Formula, Space group, Functional, Result
vanadium hemicarbide, "P-31m, No. 162", optPBE-vdW, unit-cell volume 99.19 Å³; number of formula units Z 3
Y4Ir7Si6, "Im-3m, No. 229", DFT-PBEsol, unit-cell volume (Z = 2) 551.3 Å³
GeSi7, "R3, No. 146", DFT (r2SCAN), unit-cell volume (hexagonal axes) 447.5 Å³; number of formula units Z 3; volume per atom 18.65 Å³
B2 cobalt monoaluminide, "Pm-3m, No. 221", DFT-PBEsol, unit-cell volume (Z = 1) 22.48 Å³
La2TiO5, "P2_1/m, No. 11", r²SCAN+U, unit-cell volume 251.2 Å³; number of atoms in the cell 16
chalcopyrite lithium indium ditelluride, "I-42d, No. 122", rVV10, unit-cell volume (16 atoms) 546.9 Å³; volume per atom 34.18 Å³
Mg2SnHg2S5, "R3m, No. 160", BEEF-vdW, "unit-cell volume (hexagonal axes, Z = 3) 637.8 Å³"
cubic ReO3, Pm-3m, MACE-MPA-0 (machine-learned potential), unit-cell volume 54.47 Å³; number of atoms in the cell 4
HfNb3Al2C2, P3m1, DFT (r2SCAN), unit-cell volume 119.6 Å³; number of atoms in the cell 8
BeHgS2, "Pmn2_1, No. 31", DFT-PBEsol, unit-cell volume 151.1 Å³; number of formula units Z 2; volume per atom 18.89 Å³
SnSi5, "Cm, No. 8", PET-OMAD-S (machine-learned potential), unit-cell volume 264.3 Å³; number of atoms in the cell 12
MgCd3HgSeTe4, "Cm, No. 8", vdW-DF-cx, unit-cell volume 659.1 Å³; number of formula units Z 2
BeHgSi2As4, I-4, DFT (r2SCAN), unit-cell volume (Z = 2) 342.5 Å³
Na2ZnSnSe4, "I-4, No. 82", r²SCAN+rVV10, unit-cell volume 439.4 Å³; number of atoms in the cell 16
LiZnFeF6, "P-42_1m, No. 113", r²SCAN+U, unit-cell volume 199.3 Å³; number of atoms in the cell 18
LaCuAu4In2, "R-3m, No. 166", DFT (r2SCAN), "unit-cell volume (hexagonal axes, Z = 3) 498.7 Å³; volume per atom 20.78 Å³"
Na6NiB4O10, P-1, PBE+U, unit-cell volume 278.7 Å³; number of atoms in the cell 21
Ba2IrGa, "Amm2, No. 38", DFT (r2SCAN), unit-cell volume 258.8 Å³; number of formula units Z 2
Al2Cu, "I4/mmm, No. 139", DFT-PBE, unit-cell volume (Z = 2) 88.17 Å³
CuAs2O6, "C2/m, No. 12", hybrid DFT (HSE06), unit-cell volume (Z = 2) 178.9 Å³
NbVSi2, "Pmmm, No. 47", DFT-PBE, unit-cell volume 58.06 Å³; number of formula units Z 1
C6H16Cl2N2O3, "P2_1, No. 4", r²SCAN+rVV10, unit-cell volume 490.7 Å³; number of formula units Z 2
Sc5Os4Ga, Cmmm, DFT (r2SCAN), unit-cell volume 336.2 Å³; number of atoms in the cell 20; volume per atom 16.81 Å³
Cu2ZrAs2, "P-3m1, No. 164", HSE12s, unit-cell volume (5 atoms) 86.74 Å³